compound, space group, system, functional, remark, result
Pt3Sc2Ca, P4/mmm, -, DFT (PBEsol), -, "density of states within about 0.2 eV of the Fermi level 0.541 states/eV per atom; Drude plasma energy (mean over directions) 6.285 eV; Drude plasma energy (in the basal plane) 6.447 eV; Drude plasma energy (along c) 5.946 eV; resistivity times mean free path, ρλ (mean over directions) 9.496 10⁻¹⁶ Ω m²; resistivity times mean free path, ρλ (in the basal plane) 9.266 10⁻¹⁶ Ω m²"
Mo2ZrTaP4, Pmm2, cell parameters taken from TaNbMo2P4, hybrid DFT (HSE06), -, density of states within about 0.2 eV of the Fermi level 0.245 states/eV per atom
GaNi2Co, P4/mmm, -3% (001) biaxial strain, DFT (PBEsol), -, "density of states within about 0.2 eV of the Fermi level 1.069 states/eV per atom; mean Fermi velocity 2.203 10⁵ m/s; spin polarisation near the Fermi level -48.72 %; largest spin moment on one atom 1.059 μB; energy relative to the unstrained cell 16.04 meV/atom; mean in-plane stress, positive in tension -8.384 GPa"
CoTe5, P2/m, under 2 GPa, DFT (r2SCAN), -, density of states within about 0.2 eV of the Fermi level 0.541 states/eV per atom
V2WC, Cmcm, -, DFT (PBEsol), -, density of states within about 0.2 eV of the Fermi level 0.499 states/eV per atom
FeRh5, P4/mmm, under 15 GPa, DFT (r2SCAN), not the ground state, density of states within about 0.2 eV of the Fermi level 1.111 states/eV per atom; spin polarisation near the Fermi level 0.44 %; largest spin moment on one atom 2.880 μB
Ir3Ru, Pm-3m, cell parameters taken from FeIr3, r²SCAN+SOC, -, density of states within about 0.2 eV of the Fermi level 0.914 states/eV per atom